DFT results

Compound & Symmetry & Functional & Remark & Result \\
\hline
Y3C2 & #164 & rev-vdW-DF2 & - & total spin moment 0.00 μB/formula unit \\
FeCuC5N6O & I4mm & WC & other calculations of this phase find no net moment & magnetic moment 1.00 μB per formula unit \\
AlVCl6 & C2/c & r2SCAN+U+rVV10 & - & magnetic moment 0.00 μB/formula unit \\
Sr2Ag2NiO2Se2 & #139 & DFT (PBEsol) & other calculations of this phase find no net moment & total spin moment per formula unit 0.70 μB \\